Computed values

crystal & space group & functional & reflectance at 450 nm [%] & reflectance at 550 nm [%] & reflectance at 633 nm [%] & reflectance at 650 nm [%] \\
\hline
FeNiRuAl & F-43m, #216 & r²SCAN & 56 & 55 & 55 & 55 \\
Pd5PtZn4 & P4/mmm, #123 & r²SCAN & 52 & 59 & 62 & 63 \\
Sr2AgGa4Sn3 & P-4m2 & r²SCAN & 57 & 57 & 60 & 61 \\
CoIr & P-6m2, #187 & r²SCAN & 69 & 69 & 68 & 69 \\